DFT results

- Y6BiP2Te3 (space group #12): r2SCAN+rVV10 unit cell volume (Z = 2) 652.8 Å³
- CsAcS2 (space group R-3m): r2SCAN+rVV10 volume of the conventional unit cell (hexagonal axes) 415.2 Å³, number of atoms in the cell 12